First-principles data

1. Co2 Pt7 in P-31m, trigonal: hybrid DFT (HSE06) cell volume 132.7 Å³, number of formula units Z 1, volume per atom 14.74 Å³
2. C<sub>4</sub>H<sub>10</sub>N<sub>4</sub>Na<sub>2</sub>O<sub>7</sub> in P-1, triclinic: r2SCAN+rVV10 unit cell volume 502.2 Å³, number of formula units Z 2